PbAg2S2 (lead silver sulfide) in P-3m1, constrained to the BaAg2S2 lattice by PBE => calculated smallest valence-to-conduction band gap at the same k-point 0.362 eV
NaNbSe2 (sodium niobium selenide) in P6_3/mmc by r2SCAN+rVV10 => density ρ 5.65 g cm⁻³, energy relative to the most stable decomposition products 12 meV atom⁻¹, atomization energy per atom 4.52 eV atom⁻¹
tantalum monohydride in Cccm by PBEsol => maximum-to-minimum directional resistivity ratio 1.31, phonon contribution to the resistivity at T = 300 K along the best-conducting axis 8.18 μΩ-cm, line resistivity at 8 nm linewidth and 300 K (square cross-section) 20.8 μΩ-cm
TiMn2B6 (titanium manganese boride) in R-3m by PBE => ΔEf -0.51 eV atom⁻¹
A15 Ti3Hg in Pm-3n by RPBE => density of states N(E) averaged over approximately EF ± 0.2 eV 0.919 states/eV per atom
Hf2N2S(11-20) surface in P6_3/mmc, 5.4 Å slab by PBE => surface energy 1.33 J/m²
HfZrSi2O8 in I-4m2 by PET-MAD-S 1.6+D3(BJ) (machine-learned potential) => enthalpy of mixing ΔH_mix from the I41/amd end members HfSiO4 and ZrSiO4 -0.087 meV atom⁻¹
zinc-blende CdSe in F-43m by r2SCAN+rVV10, Reuss's bound at 300 K => r2SCAN Reuss-averaged bulk modulus at 300 K 53 GPa [expt.: CdSe (wurtzite, P63mc): bulk modulus = 53.7 GPa]
ScWO4 (scandium tungsten oxide) in P2_1/c by r2SCAN+U => density ρ 6.90 g cm⁻³, energy relative to the most stable decomposition products 28 meV atom⁻¹
Sc2MnFeSi2 (scandium manganese iron silicide) in Pmc2_1 by r²SCAN => energy relative to the most stable decomposition products 0 meV atom⁻¹, D(EF) 0.53 per eV per atom
Al3PSe3 in Pc by r²SCAN => density ρ 3.51 g cm⁻³, energy relative to the most stable decomposition products 6 meV atom⁻¹, atomization energy per atom 4.03 eV atom⁻¹
Cs2BaCdSb2 (cesium barium cadmium antimonide) in Pmc2_1, temperature: 300 by r2SCAN+rVV10 => lattice thermal conductivity along the most conductive direction at 300 K (BTE, r2SCAN) 0.73 W/m-K, lattice thermal conductivity along the least conductive direction at 300 K (BTE, r2SCAN) 0.38 W/m-K, ratio of maximum to minimum directional lattice thermal conductivity at 300 K from the Boltzmann transport equation with the r2SCAN functional 1.94, isotope-pure κph at T = 300 K, averaged over directions (BTE, r2SCAN) 0.54 W/m-K, mean fractional phonon linewidth ⟨Γ/ω⟩ at T = 300 K from vdW-corrected r²SCAN 3.8 %, relative coherence contribution to the lattice thermal conductivity at 300 K (dispersion-corrected r2SCAN) 22 %
LiMn6Ge6 in P6/mmm by PBE => magnetization M 0.97 μB per atom
intermetallic TiIrAl2 in I-4m2 by PBEsol => directionally averaged resistivity–mean free path product 13.18 10⁻¹⁶ Ω m², basal-plane resistivity scaling figure of merit (ρ0λ) 25.10 10⁻¹⁶ Ω m², product of resistivity and electron mean free path along the c direction 6.763 10⁻¹⁶ Ω m², Hill-averaged Poisson ratio 0.321, vL (polycrystal) 5.676 km s⁻¹, aggregate shear-wave velocity VS 2.917 km s⁻¹
Cu2CoRhO4 (copper cobalt rhodium oxide) in C2/m by PBEsol => high-frequency dielectric constant 14.57, min ω_opt(Γ) 103 cm-1, highest zone-centre vibrational frequency including the LO shift 698 cm-1, mean polar phonon frequency 573 cm-1
Sc4Se5 (scandium selenide) in I4/m by r²SCAN => average volume per atom 22.1 A^3/atom
Sr3Ni2O6 (strontium nickel oxide) in R-3c by r2SCAN+U => ΔEf -2.21 eV atom⁻¹
GeOCl2 in Cmc2_1 by HSE06 => calculated smallest direct band-gap energy Eg,dir 5.98 eV
InSiTe3 in R-3 by r2SCAN+rVV10 => static k value 16.8
MoC2 (molybdenum carbide) in P6/mmm, constrained to the MoB2 lattice by r²SCAN => density of states N(E) averaged over approximately EF ± 0.2 eV 0.673 states/eV per atom, average vF 6.095 10⁵ m/s, Drude plasma energy ħω_p averaged over directions 10.38 eV, free-carrier plasma energy in the ab plane 10.70 eV, Drude plasma frequency for light polarized along c 9.712 eV, directionally averaged resistivity–mean free path product 3.467 10⁻¹⁶ Ω m²
Ga3P2Sb in I-4m2 by PET-OMAD-S (machine-learned potential) => isotropic shear modulus μ (Hill approximation) 35.78 GPa, Young's modulus (Voigt–Reuss–Hill average) 90.81 GPa, elastic tensor component C11 118.8 GPa, elastic tensor component C12 28.20 GPa, elastic tensor component C13 49.01 GPa, elastic tensor component C33 99.83 GPa
rocksalt titanium(III) nitride in Fm-3m by PET-OMAD-S (machine-learned potential) => isotropic shear modulus μ (Hill approximation) 166.3 GPa, Young's modulus (Voigt–Reuss–Hill average) 417.1 GPa, elastic tensor component C11 594.8 GPa, elastic tensor component C12 126.8 GPa, elastic tensor component C44 131.9 GPa, Hill-averaged Poisson ratio 0.254 [expt.: shear modulus = 210 GPa (polycrystal, 298 K), Young's modulus = 450 GPa (298 K), C11 = 625 GPa (cubic), C12 = 165 GPa (cubic), C44 = 163 GPa (cubic), Poisson's ratio = 0.22 (ceramic)]
Pb2CdTeO6 in R-3 by r²SCAN => density ρ 8.83 g cm⁻³, energy relative to the most stable decomposition products 13 meV atom⁻¹, atomization energy per atom 3.87 eV atom⁻¹ [expt.: Pb2CdTeO6 (monoclinic): density = 8.932 g/cm³ (calculated from X-ray cell)]
CaTiN2 (calcium titanium nitride) in Pmmn by r²SCAN => CBM effective mass 0.35 mₑ